Simulation summary

## K$_{2}$Sn(SeO$_{4}$)$_{2}$ (R$\bar{3}$m, rhombohedral)
r2SCAN results
magnetization M: 0.00 μB/atom

## CoPt$_{8}$Cu$_{2}$ (C2/m, monoclinic)
r2SCAN results
magnetization M: 0.31 μB/atom

## KAl$_{2}$GeAs (P2$_{1}$/c, monoclinic)
r2SCAN+rVV10 results
magnetization M: 0.00 μB/atom

## CrPd15Sn4 (P4/mmm)
r2SCAN results
magnetization M: 0.00 μB/atom

## PbNd3Sn3TaO14 (C2/c, No. 15)
r2SCAN results
remark: 4f moments left out
magnetization M: 0.00 μB/atom

## AlRuVO$_{5}$ (P2$_{1}$/c, monoclinic)
r2SCAN results
magnetization M: 0.00 μB/atom

## KIn$_{2}$TiCl$_{6}$ (R3, rhombohedral)
PBEsol results
magnetization M: 0.10 μB/atom

## CuFe$_{2}$F$_{8}$·2H$_{2}$O (C2/c, monoclinic)
r2SCAN+U results
magnetization M: 0.00 μB/atom

## Cs$_{2}$MoCl$_{5}$ (P4/mmm, tetragonal)
r2SCAN results
remark: not the ground state
magnetization M: 0.38 μB/atom

## Ti2FeIr2PdZnGa (I212121), -2.4% strain applied along the [100] axis
PBEsol results
magnetization M: 0.04 μB/atom

## FePt4 (I4/m)
HSE06 results
magnetization M: 1.05 μB/atom

## α-calcium metal
HSE06+D3 results
magnetization M: 0.00 μB/atom